Calculated properties

SbS2 in C2/m, gap: HSE06, wavelength: 589, thickness: 500
functional: r2SCAN+rVV10 with independent particles and HSE06's gap
ε∞ (IPA): 8.62

Cs2S2O7 in C2
functional: an independent-particle absorption spectrum (r2SCAN, shifted to HSE06's gap)
ε∞ (IPA): 2.19
Abbe value: 73.2
polarization anisotropy of the absorption onset: 0.24 eV
calculated absorption onset relative to the band gap: 1.28 eV

NbSe2Br2 in P-1
functional: an independent-particle absorption spectrum (r2SCAN, shifted to HSE06's gap)
ε∞ (IPA): 6.97
long-wavelength birefringence in the independent-particle approximation: 0.245
independent-particle refractive index in the long-wavelength limit: 2.64
calculated absorption onset relative to the band gap: 0.14 eV

ZrMgN2 in I4_1/amd, gap: HSE06, wavelength: 589, thickness: 500
functional: r2SCAN with independent particles and HSE06's gap
ε∞ (IPA): 7.36

NaKTe3 in Pmmn
functional: r2SCAN+rVV10 with independent particles and HSE06's gap
ε∞ (IPA): 12.41
polarization anisotropy of the absorption onset: 1.06 eV
theoretical maximum solar cell efficiency for a film 500 nm thick: 13.3 %
absorption coefficient at 589 nm: 69.78 per μm

cubic Mg2Si
functional: r2SCAN with independent particles and G0W0's gap
ε∞ (IPA): 12.69
polarization anisotropy of the absorption onset: 0.00 eV
experimental value: electronic permittivity = 13.3

BaSnH in P21/m, gap: G0W0, wavelength: 1064, thickness: 500
functional: r2SCAN with independent particles and G0W0's gap
ε∞ (IPA): 12.09

Mo2LiTe4F in P6_3/mmc
functional: r2SCAN+rVV10 with independent particles and HSE06's gap
ε∞ (IPA): 12.12
polarization anisotropy of the absorption onset: 0.44 eV
absorption coefficient at 589 nm: 35.23 per μm

Rb2PdS6 in P42/m, gap: HSE06, wavelength: 589, thickness: 500
functional: r2SCAN+rVV10 with independent particles and HSE06's gap
ε∞ (IPA): 5.47

Ga3Cu2Se4Br3 in Pm, gap: HSE06, wavelength: 589, thickness: 500
functional: r2SCAN+D4 with independent particles and HSE06's gap
ε∞ (IPA): 5.12

TlSbO3 in R-3
functional: r2SCAN with independent particles and r2SCAN's gap
ε∞ (IPA): 4.21
Abbe value: 12.7
polarization anisotropy of the absorption onset: 0.41 eV

Zn2Ba3As2O2 in R-3m
functional: r2SCAN with independent particles and r2SCAN's gap
ε∞ (IPA): 8.42
polarization anisotropy of the absorption onset: 0.77 eV

K2TeI2Cl4 in Pnnm
functional: r2SCAN+rVV10 with independent particles and HSE06's gap
ε∞ (IPA): 4.52
polarization anisotropy of the absorption onset: 0.66 eV
theoretical maximum solar cell efficiency for a film 500 nm thick: 12.8 %
absorption coefficient at 589 nm: 0.00 per μm

orthorhombic ZnGeN2 in Pna2_1
functional: r2SCAN with independent particles and HSE06's gap
ε∞ (IPA): 5.01
Abbe value: 23.5
polarization anisotropy of the absorption onset: 0.09 eV
absorption coefficient at 589 nm: 0.00 per μm

Si2SBr2 in Cmcm
functional: an independent-particle absorption spectrum (r2SCAN+rVV10, shifted to HSE06's gap)
ε∞ (IPA): 4.70
calculated absorption onset relative to the band gap: 0.10 eV

HfO2 in Pca2_1, gap: HSE06, wavelength: 589, thickness: 500
functional: r2SCAN with independent particles and HSE06's gap
ε∞ (IPA): 4.38
experimental value: HfO2 (phase not stated): electronic permittivity = 4 (from refractive index squared)

BiSCl in P3m1
functional: r2SCAN+rVV10 with independent particles and r2SCAN+rVV10's gap
ε∞ (IPA): 7.40
polarization anisotropy of the absorption onset: 0.08 eV

Ag3B6O10I in R3m, gap: HSE06, wavelength: 532, thickness: 500
functional: r2SCAN with independent particles and HSE06's gap
ε∞ (IPA): 3.43

InAlSiS4 in Fdd2
functional: r2SCAN with independent particles and HSE06's gap
ε∞ (IPA): 5.27
Abbe value: 14.1
polarization anisotropy of the absorption onset: 0.55 eV
theoretical maximum solar cell efficiency for a film 500 nm thick: 2.4 %
absorption coefficient at 589 nm: 0.00 per μm

TiAlLiO4 in P4_122
functional: r2SCAN with independent particles and G0W0's gap
ε∞ (IPA): 3.63
Abbe value: 38.9
polarization anisotropy of the absorption onset: 0.10 eV
absorption coefficient at 230 nm: 0.00 per μm

AlNa3P2 in Ibam
functional: an independent-particle absorption spectrum (r2SCAN, shifted to HSE06's gap)
ε∞ (IPA): 6.14
long-wavelength birefringence in the independent-particle approximation: 0.109
independent-particle refractive index in the long-wavelength limit: 2.48
polarization anisotropy of the absorption onset: 0.20 eV
calculated absorption onset relative to the band gap: 0.26 eV

Al2Os in I4/mmm, gap: HSE06, wavelength: 589, thickness: 500
functional: r2SCAN with independent particles and HSE06's gap
ε∞ (IPA): 13.72

GeS2 in Ibam
functional: r2SCAN+rVV10 with independent particles and HSE06's gap
ε∞ (IPA): 4.82
Abbe value: 19.6
polarization anisotropy of the absorption onset: 0.14 eV
theoretical maximum solar cell efficiency for a film 500 nm thick: 0.6 %
absorption coefficient at 589 nm: 0.00 per μm

Ga2InSe3 in C2/m
functional: r2SCAN+rVV10 with independent particles and HSE06's gap
ε∞ (IPA): 7.26
polarization anisotropy of the absorption onset: 0.97 eV
theoretical maximum solar cell efficiency for a film 500 nm thick: 18.5 %
absorption coefficient at 589 nm: 0.98 per μm